DFT results

NbMnGa (space group I4mm) | DFT (PBEsol) | unit cell volume: 84.29 Å³ | number of formula units Z: 2
NaMo3O2N2 (space group P2_1/m, #11) | DFT (PBEsol) | unit cell volume: 161.8 Å³ | number of formula units Z: 2 | volume per atom: 10.11 Å³
Co2AlInO8 (space group P-1) | DFT (PBEsol) | unit cell volume (12 atoms): 115.5 Å³ | volume per atom: 9.626 Å³
In2AlSb3 (space group Cm, #8) | DFT (r2SCAN) | unit cell volume (12 atoms): 314.8 Å³
MgSc2S4 (space group R-3m, #166) | PET-OMat-S+D3(BJ) (machine-learned potential) | unit cell volume (hexagonal axes): 483.0 Å³ | number of atoms in the cell: 21
MoSn2 (space group P6_222, #180) | SevenNet-l3i5 (machine-learned potential) (remark: doubtful: it relaxed to a cell whose proportions differ from the given one's by over 8%) | unit cell volume (9 atoms): 181.2 Å³
Zn2STe (space group P3m1) | SCAN | unit cell volume: 94.30 Å³ | number of formula units Z: 1
Li2HgPb (space group P63/mmc) | PET-OMat-S (machine-learned potential) | unit cell volume: 197.4 Å³ | number of formula units Z: 2 | volume per atom: 24.68 Å³
MgCu2-type SrPt2 | DFT (PBE) | unit cell volume: 489.7 Å³ | number of atoms in the cell: 24 | volume per atom: 20.40 Å³
Tl3ReO2(CN)4 (space group P-1, #2) | DFT (r2SCAN) | unit cell volume (Z = 1): 284.1 Å³
YTlB2O6 (space group R-3, #148) | hybrid DFT (HSE06) | unit cell volume (hexagonal axes, Z = 3): 349.5 Å³ | volume per atom: 11.65 Å³
Rh24SiB23 (space group P-3m1, #164) | DFT (r2SCAN) | unit cell volume: 492.5 Å³ | number of formula units Z: 1
rock-salt PbTe (space group Fm-3m, #225) | PET-MAD-S 1.6 (machine-learned potential) | unit cell volume (8 atoms): 281.0 Å³
CaPt3Si (space group I4mm, #107) | mBEEF | unit cell volume (10 atoms): 174.2 Å³
Rb3LuBrCl5 (space group P1, #1) | DFT (r2SCAN) | unit cell volume: 351.8 Å³ | number of atoms in the cell: 10
SrReF6 (space group R-3m, #166) | hybrid DFT (HSE06) | unit cell volume (hexagonal axes): 332.8 Å³ | number of atoms in the cell: 24
PdSn (space group Pnma, #62) | hybrid DFT (HSE06) | unit cell volume (8 atoms): 154.2 Å³
CdScAlO4 (space group R3m, #160) | DFT (PBEsol) | unit cell volume (hexagonal axes, 21 atoms): 258.0 Å³
V5Ga4 (space group P6_3/mcm, #193) | DFT (r2SCAN) | unit cell volume: 257.6 Å³ | number of atoms in the cell: 18 | volume per atom: 14.31 Å³
Fe5Sb4 (space group I4/m, #87) | SevenNet-l3i5 (machine-learned potential) (remark: doubtful: it relaxed to a cell whose proportions differ from the given one's by over 8%) | unit cell volume (18 atoms): 310.1 Å³ | volume per atom: 17.23 Å³
Cd2SeTe (space group P3m1, #156) | DFT (PBEsol) | unit cell volume: 124.3 Å³ | number of atoms in the cell: 4 | volume per atom: 31.08 Å³
MgZn3Se4 (space group P3m1, #156) | DFT (PBEsol) | unit cell volume: 186.1 Å³ | number of atoms in the cell: 8
Rh2PbAs (space group Pmc2_1, #26) | HSE12 | unit cell volume: 141.6 Å³ | number of formula units Z: 2
Ta2W3Mo2 (space group R-3m, #166) | DFT (PBEsol) | unit cell volume (hexagonal axes): 336.5 Å³ | number of formula units Z: 3
PdCd (space group Pmma, #51) | PET-OMAD-S (machine-learned potential) | unit cell volume: 66.19 Å³ | number of atoms in the cell: 4 | volume per atom: 16.55 Å³
Sr2RuN2 (space group I4/mmm, #139) | DFT (PBEsol) | unit cell volume (Z = 2): 186.0 Å³
MnFeGa4O8 (space group F-43m, #216) | DFT (r2SCAN) (remark: not the ground state) | unit cell volume: 603.6 Å³ | number of atoms in the cell: 56 | volume per atom: 10.78 Å³
Na2InRhCl6 (space group R3, #146) | r2SCAN+D3(BJ) | unit cell volume (hexagonal axes, Z = 3): 731.9 Å³
Rb2LiLuF6 (space group Fm-3m, #225) | DFT (PBEsol) | unit cell volume (Z = 4): 605.1 Å³
L10 MnPd | PET-OMat-S (machine-learned potential) (remark: not the ground state) | unit cell volume: 30.36 Å³ | number of formula units Z: 1
Zr4MoN4 (space group I4/m, #87) | PET-OMAD-S (machine-learned potential) | unit cell volume: 224.0 Å³ | number of formula units Z: 2 | volume per atom: 12.44 Å³
wurtzite ZnO (space group P63mc) | DFT (r2SCAN) | unit cell volume (4 atoms): 47.24 Å³ | volume per atom: 11.81 Å³